First-principles data

- Pb$_2$Ge(SeO$_3$)$_4$ (No. 14): r²SCAN average on-site harmonic force constant for lead 98 N/m, average on-site harmonic force constant for germanium 389 N/m, average on-site harmonic force constant for selenium 518 N/m, average on-site harmonic force constant for oxygen 226 N/m
- LaYRu$_2$CSi$_2$ (No. 8): HSE volume 17.6 Å^3/atom
- VTe$_2$ (No. 12): r2SCAN+rVV10 percentage lattice strain Δa/a at 1% volume dilatation 0.48, percent change in lattice parameter b per 1% change in volume 0.16, percent change in lattice parameter c per 1% change in volume 0.22
- YPdF$_6$ (No. 2): r²SCAN elastic constant C$_{45}$ -1.3 GPa, elastic constant C$_{46}$ -6.7 GPa, elastic constant C$_{56}$ 15.3 GPa
- V$_3$MoSe$_2$Te$_6$ (No. 156): r2SCAN+rVV10 volume 24.4 Å^3/atom
- Ir$_2$Ni$_4$Al$_2$C (No. 123): r²SCAN optical reflectivity at a wavelength of 589 nm 57.82 %, n(589 nm) 2.757, extinction coefficient κ (λ = 589 nm) 3.468, n(193 nm) 2.041, extinction coefficient κ (λ = 193 nm) 1.732
- ZrTaSe$_4$ (No. 12): r2SCAN+rVV10 elastic constant C$_{46}$ -18.6 GPa
- La$_2$AgAl$_3$Ge$_4$ (No. 115): r²SCAN hyperbolic bandwidth 0.14 eV, average interband contribution to Im(ε) in the 800–2500 nm range 34
- TiNb$_3$Ir$_4$ (No. 123): PBEsol with spin–orbit coupling ρ$_a$(300 K) 27 micro-ohm cm, resistivity ρ$_c$ at T = 300 K 49 micro-ohm cm
- CuAl$_7$ (No. 123): BEEF-vdW volume 15.7 Å^3/atom
- ordered GeTe$_{0.5}$S$_{0.5}$Se (P2$_1$): LC-ωPBE calculated E$_g$ 6.14 eV
- Ag$_3$OsCl$_8$ (No. 21), Mössbauer hyperfine parameters of 189Os: r2SCAN+rVV10 Os isomer shift relative to a ¹⁸⁹Ir source 0.73 mm/s
- Ag$_2$Zn$_2$In$_2$Te$_3$Se$_3$ (No. 1): PET-OMAD-S (machine-learned potential) enthalpy of formation -0.35 eV/atom
- C$_7$H$_{10}$S$_2$ (No. 43): r2SCAN+rVV10 m$_e$* along b 2.5 mₑ, electron effective mass along a 5.3 mₑ, effective mass of electrons along the crystallographic c axis 7.8 mₑ
- Rb$_2$Au$_6$SnGe (No. 160): GGA-PBEsol density of states N(E) averaged over approximately E$_F$ ± 0.2 eV 0.183 states/eV per atom
- rock-salt TaC, Cr$_{Ta}$ center, 1-in-16 replacement: GGA-PBEsol substitutional energy 1.99 eV
- Y$_3$GaO$_6$ (No. 36): r²SCAN (∂E$_g$/∂T)_V at 300 K -0.80 meV/K, electron-phonon zero-point renormalization of the band gap (fixed lattice) -516 meV, electron-phonon renormalization of the band gap at 300 K (fixed lattice) -644 meV
- Li$_6$ZnO$_4$ (No. 137): r²SCAN u$_{rms}$ of Li along c at 298 K 0.097 Å, Li RMS displacement ⊥ c at 298 K 0.101 Å, u$_{rms}$ of Zn along c at 298 K 0.085 Å, Zn RMS displacement ⊥ c at 298 K 0.071 Å, u$_{rms}$ of O along c at 298 K 0.076 Å, O RMS displacement ⊥ c at 298 K 0.078 Å
- tetragonal perovskite SrRuO$_3$ (No. 140), single aluminum impurity atom: r²SCAN (remark: it replaces Ru) enthalpy of dissolution per solute atom at saturation 0.12 eV, solute-induced volume change -7.0 Å³ per solute atom
- CuMnO$_2$ (No. 2), uniaxially strained by -0.5% along [100]: GGA-PBEsol magnetic moment 0.00 μB/atom
- Ta$_3$Mo$_2$ (No. 139): PET-OMat-S (machine-learned potential) C$_{44}$ 40.98 GPa, Poisson's ratio from the Hill-averaged bulk and shear moduli 0.380, polycrystalline P-wave velocity 4.503 km s⁻¹, S-wave velocity of the polycrystalline material 1.980 km s⁻¹, θ$_D$ from the mean sound velocity 258.3 K
- Au$_2$AgIn$_2$Sn (No. 115): GGA-PBEsol volume 22.6 Å^3/atom
- Ba$_7$In$_2$Se$_6$F$_8$ (No. 12), electrons as charge carriers: HSE06 with spin–orbit coupling highest power factor normalised by the relaxation time at 300 K 5.1 ×10¹⁰ W/(m K² s), highest power factor normalised by the relaxation time at 600 K 11 ×10¹⁰ W/(m K² s), highest power factor normalised by the relaxation time at 900 K 17 ×10¹⁰ W/(m K² s)
- TiPtSi$_2$ (No. 63): SevenNet-0 (machine-learned potential) (remark: doubtful: it relaxed to a cell whose proportions differ from the given one's by over 8%) enthalpy of formation -0.63 eV/atom
- Hf$_4$SnPbAs$_6$ (No. 121), biaxially strained by -0.8% in the (100) plane: GGA-PBEsol lattice constant c 16.24 Å, calculated density 10.47 g/cm^3, mean NN distance 2.733 Å, shortest Sn nearest-neighbour distance 2.682 Å, longest Sn–X distance (X = first-shell neighbor) 2.968 Å, strain perpendicular to the (100) plane 0.272 %
- W2N3Cl3 (Pm): r2SCAN+rVV10 calculated density 6.392 g/cm^3, mean NN distance 2.064 Å, a-axis length 5.042 Å, length of lattice vector b 3.100 Å, lattice constant c 8.589 Å, lattice parameter β (conventional cell) 93.02 degrees
- Li4Ba2SrP4 (Immm): HSE calculated E$_g$ 1.09 eV
- Dy$_2$O$_2$(CN$_2$) (No. 164): the study of doping limits (r2SCAN+rVV10, against HSE06's band edges) n-type doping limit below the conduction band minimum 1.42 eV, p-type pinning level E$_{pin}$ − E$_{VBM}$ 1.90 eV
- c-Si, Sb$_{Si}$-Va$_{Si}$ associate: HSE μ$_{spin}$(q = -2) 1 Bohr magnetons
- monticellite (CaMgSiO$_4$): r²SCAN Ca-projected ⟨ω$_{ph}$⟩ 236 cm-1, Mg-projected ⟨ω$_{ph}$⟩ 313 cm-1, Si-projected ⟨ω$_{ph}$⟩ 591 cm-1, O-projected ⟨ω$_{ph}$⟩ 486 cm-1
- γ-FeO(OH) (No. 36): r2SCAN+U+rVV10 maximum local moment m$_{max}$ 3.97 Bohr magnetons, saturation magnetization 0.00 T, energy change from FM to the most stable non-FM ordering -106 meV per magnetic atom; vs measured: FeO(OH) (goethite, Pnma): ordered moment = 3.8 μB (for Fe); FeO(OH) (α, goethite, Pnma): saturation magnetisation = 0.0025 T (298 K, approximate, weak ferromagnetism of antiferromagnet)
- TaW$_3$S$_4$Se$_4$ (No. 6), Nb$_{W}$ center (site 3 of 3), 1-in-6 replacement: optB88-vdW (remark: doubtful: it includes the strain energy of another functional's geometry) substitutional energy -0.90 eV